DFT results

formula, space group, system, functional, remark, result
Pb2CdRuO6, P21/c, -, DFT-r2SCAN, -, nearest-neighbour Ru–O distance 1.94 Å; nearest-neighbour Cd–O distance 2.28 Å; nearest-neighbour Pb–O distance 2.37 Å
Y4BaSi5O17, P2_1/m, "aluminum substitutional on silicon (Al(Si)), on the 2e position, fractional coordinates 0.06, 0.25, 0.78", r2SCAN with HSE06 band edges, further charges may be stable, unpaired-electron count n_unp at a net charge of 0 1; unpaired-electron count n_unp at a net charge of -1 0.00
Cu2LaNaP2, P-3m1, -, DFT-r2SCAN, -, wavelength of the reflectance dip 490 nm; minimum reflectance of the dip 31 %
Y6SiSe5, C2/m, -, DFT-r2SCAN, -, L* 50; CIE 1976 a* coordinate -9; CIELAB yellow-blue coordinate b* -7; colour coordinate C* (CIELAB) 11
VBiCa2O6, Cmc2_1, "fluorine substitutional on oxygen (F(O)), at (0.15, 0.5, 0.75) on the 8b Wyckoff position", r2SCAN with HSE06 band edges, further charges may be stable, "E_ZPL (hole capture, initial charge 0) 2.97 eV; reorganization energy for hole capture by the q = 0 defect 0.94 eV; average phonon energy for hole capture in charge state 0 77 meV; Huang–Rhys factor (lower bound) for hole capture in the 0 charge state 12.2; classical nonradiative hole-trapping barrier (defect charge 0 before capture) 1.09 eV; emission peak energy for radiative hole capture in charge state 0 2.03 eV"
"LaScO3(001) on a Si(100) substrate, coincidence cell 2", -, -, r2SCAN+rVV10, -, work of separation per unit area 1.37 J/m2; shortest interfacial contact distance 1.73 Å; interfacial dipole shift -2.36 eV
Mn4OF6, P4_2/nmc, -, r2SCAN+U, -, calculated min. direct gap 3.03 eV
YLaCN2O2, P3m1, pressurized to 20 GPa, G0W0+BSE, doubtful, lowest direct exciton binding energy 0.724 eV; refractive index at 589 nm including excitonic effects 2.153
Au4MgBa2Si3, P-4m2, -, DFT-r2SCAN, -, ΔH_f -0.54 eV atom⁻¹
K2FeAs2O8, P-3, -, DFT-HSE06, -, largest unsigned sphere-projected magnetic moment among iron sites 3.46 μB
ordered Hf0.5Ti2.5Zn2, P4/mmm, -, DFT-r2SCAN, -, optical reflectivity R at 450 nm 54 %; optical reflectivity R at 550 nm 53 %; optical reflectivity R at 633 nm 58 %; optical reflectivity R at 650 nm 58 %
Rh6ZrSc, P4/mmm, -, DFT-r2SCAN, "metallic, and in good metals electrons carry most of the heat", electronic thermal conductivity LσT at 300 K (Wiedemann–Franz) 50 W/(m K); Pugh's ratio B/G 2.05; v_l 5.86 km s⁻¹; sound velocity v_T (shear mode) 3.18 km s⁻¹; average acoustic velocity 3.55 km s⁻¹; Debye temperature 429 K; minimum lattice contribution to the thermal conductivity 1.1 W/(m K)
Ag2Rb3F6, I4/mmm, -, DFT-r2SCAN, -, mean Bader atomic volume of rubidium 25.8 Å^3; mean Bader atomic volume of silver 18.2 Å^3; mean Bader atomic volume of fluorine 15.8 Å^3
"CdP2(010)/TaON(100), coincidence cell 2", -, -, r2SCAN+rVV10 with HSE06 band edges, -, valence band step from TaON to CdP2 2.51 eV; conduction band step from TaON to CdP2 1.55 eV
SnCuZr(210) surface, Pnma, -, DFT-r2SCAN, -, work function 4.01 eV
Ca2NiMnO6, P312, -, r2SCAN+U shifted to the HSE06 gap, -, direct absorption onset at α = 1 μm⁻¹ 3.29 eV; calculated absorption threshold measured from the band-gap energy 0.18 eV; direct absorption onset at α = 10 μm⁻¹ 3.50 eV; α at 589 nm (direct transitions only) 0.00 per μm; photovoltaic efficiency limit of a 0.5 μm film from direct optical transitions 2.2 %